First-principles data

| compound | symmetry | functional | result |
|---|---|---|---|
| orthorhombic CrRh3Zn2 | Cmmm, orthorhombic | DFT-r2SCAN | Cr 3d PDOS at E_F (states/eV/Cr atom) 0.36; Rh 4d PDOS at E_F (states/eV/Rh atom) 0.36; Zn 3d PDOS at E_F (states/eV/Zn atom) 0.011 |
| monoclinic Sr2PdSn3 | Cm, monoclinic | DFT-r2SCAN | Sr 4d PDOS at E_F (states/eV/Sr atom) 0.19; Pd 4d PDOS at E_F (states/eV/Pd atom) 0.14; Sn 5s PDOS at E_F (states/eV/Sn atom) 0.040; Sn 5p PDOS at E_F (states/eV/Sn atom) 0.28 |
| tetragonal Ti2WSn | P4/mmm, tetragonal | DFT-r2SCAN | Ti 3d PDOS at E_F (states/eV/Ti atom) 0.87; W 5d PDOS at E_F (states/eV/W atom) 0.34; Sn 5s PDOS at E_F (states/eV/Sn atom) 0.009; Sn 5p PDOS at E_F (states/eV/Sn atom) 0.12 |
| Ni2ZrSb | P63/mmc | DFT-r2SCAN | Ni 3d PDOS at E_F (states/eV/Ni atom) 0.78; Zr 4d PDOS at E_F (states/eV/Zr atom) 0.76; Sb 5s PDOS at E_F (states/eV/Sb atom) 0.019; Sb 5p PDOS at E_F (states/eV/Sb atom) 0.36 |
| MnCoNi2 | P4/mmm | DFT-r2SCAN | Mn 3d PDOS at E_F (states/eV/Mn atom) 0.21; Co 3d PDOS at E_F (states/eV/Co atom) 0.58; Ni 3d PDOS at E_F (states/eV/Ni atom) 0.40 |
| tetragonal YPdSn2 | P4/nmm, tetragonal | DFT-r2SCAN | Y 4d PDOS at E_F (states/eV/Y atom) 0.60; Pd 4d PDOS at E_F (states/eV/Pd atom) 0.28; Sn 5s PDOS at E_F (states/eV/Sn atom) 0.044; Sn 5p PDOS at E_F (states/eV/Sn atom) 0.39 |
| monoclinic Ba3Sr7In4 | C2/m, monoclinic | DFT-r2SCAN | Ba 5d PDOS at E_F (states/eV/Ba atom) 0.46; Sr 4d PDOS at E_F (states/eV/Sr atom) 0.42; In 5s PDOS at E_F (states/eV/In atom) 0.008; In 5p PDOS at E_F (states/eV/In atom) 1.09 |
| hexagonal Zr3PtAu2Al3 | P-62m, hexagonal | DFT-r2SCAN | Zr 4d PDOS at E_F (states/eV/Zr atom) 0.59; Pt 5d PDOS at E_F (states/eV/Pt atom) 0.096; Au 5d PDOS at E_F (states/eV/Au atom) 0.088; Al 3p PDOS at E_F (states/eV/Al atom) 0.19 |
| rhombohedral ScHf3Te8 | R-3m, rhombohedral | r²SCAN+rVV10 | Sc 3d PDOS at E_F (states/eV/Sc atom) 0.089; Hf 5d PDOS at E_F (states/eV/Hf atom) 0.11; Te 5s PDOS at E_F (states/eV/Te atom) 0.003; Te 5p PDOS at E_F (states/eV/Te atom) 0.27 |
| DyZrSb | I4/mmm | r²SCAN+rVV10 | Dy 5d PDOS at E_F (states/eV/Dy atom) 1.12; Zr 4d PDOS at E_F (states/eV/Zr atom) 1.10; Sb 5s PDOS at E_F (states/eV/Sb atom) 0.012; Sb 5p PDOS at E_F (states/eV/Sb atom) 0.097 |
| CsCl-type HfRh | - | DFT-r2SCAN | Hf 5d PDOS at E_F (states/eV/Hf atom) 0.76; Rh 4d PDOS at E_F (states/eV/Rh atom) 0.69 |
| tetragonal HfTe | P4/nmm, tetragonal | r²SCAN+rVV10 | Hf 5d PDOS at E_F (states/eV/Hf atom) 0.91; Te 5s PDOS at E_F (states/eV/Te atom) 0.015; Te 5p PDOS at E_F (states/eV/Te atom) 0.10 |
| tetragonal MgPt5Zn2 | I4/mmm, tetragonal | DFT-r2SCAN | Pt 5d PDOS at E_F (states/eV/Pt atom) 0.56; Zn 3d PDOS at E_F (states/eV/Zn atom) 0.012 |
| Y3Mg3PdSi2 | P-62m | DFT-r2SCAN | Y 4d PDOS at E_F (states/eV/Y atom) 0.53; Pd 4d PDOS at E_F (states/eV/Pd atom) 0.074; Si 3p PDOS at E_F (states/eV/Si atom) 0.18 |
| orthorhombic WNi3 | Pmmn, orthorhombic | DFT-r2SCAN | W 5d PDOS at E_F (states/eV/W atom) 0.87; Ni 3d PDOS at E_F (states/eV/Ni atom) 0.46 |
| Ba2Ca2Sb2F | I4/mmm | r²SCAN+rVV10 | Ba 5d PDOS at E_F (states/eV/Ba atom) 1.41; Ca 3d PDOS at E_F (states/eV/Ca atom) 0.10; Sb 5s PDOS at E_F (states/eV/Sb atom) 0.004; Sb 5p PDOS at E_F (states/eV/Sb atom) 0.056; F 2p PDOS at E_F (states/eV/F atom) 0.011 |
| monoclinic BaCu3As2 | C2/m, monoclinic | DFT-r2SCAN | Ba 5d PDOS at E_F (states/eV/Ba atom) 0.23; Cu 3d PDOS at E_F (states/eV/Cu atom) 0.18; As 4s PDOS at E_F (states/eV/As atom) 0.015; As 4p PDOS at E_F (states/eV/As atom) 0.52 |
| tetragonal BaPd2In2 | I4/mmm, tetragonal | DFT-r2SCAN | Ba 5d PDOS at E_F (states/eV/Ba atom) 0.34; Pd 4d PDOS at E_F (states/eV/Pd atom) 0.20; In 5s PDOS at E_F (states/eV/In atom) 0.090; In 5p PDOS at E_F (states/eV/In atom) 0.45 |
| tetragonal BaSr4Mg5 | P4/mmm, tetragonal | DFT-r2SCAN | Ba 5d PDOS at E_F (states/eV/Ba atom) 1.09; Sr 4d PDOS at E_F (states/eV/Sr atom) 1.01 |
| tetragonal TiNbPd2 | P4/mmm, tetragonal | DFT-r2SCAN | Ti 3d PDOS at E_F (states/eV/Ti atom) 1.35; Nb 4d PDOS at E_F (states/eV/Nb atom) 1.62; Pd 4d PDOS at E_F (states/eV/Pd atom) 0.35 |
| tetragonal SrPdIn5 | P4/mmm, tetragonal | DFT-r2SCAN | Sr 4d PDOS at E_F (states/eV/Sr atom) 0.36; Pd 4d PDOS at E_F (states/eV/Pd atom) 0.18; In 5s PDOS at E_F (states/eV/In atom) 0.079; In 5p PDOS at E_F (states/eV/In atom) 0.32 |
| tetragonal Cu2FeAl | P4/mmm, tetragonal | DFT-r2SCAN | Cu 3d PDOS at E_F (states/eV/Cu atom) 0.12; Fe 3d PDOS at E_F (states/eV/Fe atom) 1.24; Al 3p PDOS at E_F (states/eV/Al atom) 0.20 |
| KCr5Te8 | C2/m | r²SCAN+rVV10 | Cr 3d PDOS at E_F (states/eV/Cr atom) 0.27; Te 5s PDOS at E_F (states/eV/Te atom) 0.014; Te 5p PDOS at E_F (states/eV/Te atom) 0.23 |
| monoclinic GeSbS | C2/m, monoclinic | r²SCAN+rVV10 | Ge 4s PDOS at E_F (states/eV/Ge atom) 0.006; Ge 4p PDOS at E_F (states/eV/Ge atom) 0.042; Sb 5s PDOS at E_F (states/eV/Sb atom) 0.031; Sb 5p PDOS at E_F (states/eV/Sb atom) 0.33; S 3p PDOS at E_F (states/eV/S atom) 0.086 |